PBEsol predicts that intermetallic MgNiCuSn in F-43m, No. 216 has a unit-cell volume (Z = 4) of 236.7 Å³.
SevenNet-l3i5 (machine-learned potential) gives inverse perovskite Lu3InN a unit-cell volume of 102.9 Å³ and a number of atoms in the cell of 5.
r2SCAN gives Lu2ZnS4 in R-3m a unit-cell volume (hexagonal axes, 126 atoms) of 2834 Å³ and a volume per atom of 22.49 Å³.
PBE predicts that CaF2-type PtAl2 has a unit-cell volume of 210.0 Å³ and a number of formula units Z of 4.
r²SCAN+rVV10 gives C14H18N4O3 in P-1, No. 2 a unit-cell volume (78 atoms) of 698.1 Å³ and a volume per atom of 8.950 Å³.
r2SCAN predicts that intermetallic Fe4Pt5Ga in P4/mmm, No. 123 has a unit-cell volume of 140.6 Å³, a number of formula units Z of 1 and a volume per atom of 14.06 Å³.
r2SCAN gives intermetallic TiIr6Al5 in Immm, No. 71 a unit-cell volume (24 atoms) of 329.0 Å³ and a volume per atom of 13.71 Å³.
PBEsol gives BaSnHfZrO6 in I-4, No. 82 a unit-cell volume (20 atoms) of 280.7 Å³.
HSE06+D3 gives Cs4Mg3As2S2 in Cccm, No. 66 a unit-cell volume of 1330 Å³, a number of atoms in the cell of 44 and a volume per atom of 30.23 Å³.
MACE-MPA-0 (machine-learned potential) gives BaSrZr2O6 in Amm2 a unit-cell volume of 302.5 Å³ and a number of formula units Z of 2.
r2SCAN gives tungsten nitride (WN) in Cm, No. 8 a unit-cell volume (Z = 4) of 87.10 Å³.
rev-vdW-DF2 gives hafnium niobium selenide (Hf2NbSe6) in C2/m, No. 12 a unit-cell volume of 438.8 Å³ and a number of formula units Z of 2.